DFT results

monoclinic Co3TiP4O16 [Pm] by r2SCAN+U => hole mass (along a) 8.0 m_e, hole mass (along b) 23 m_e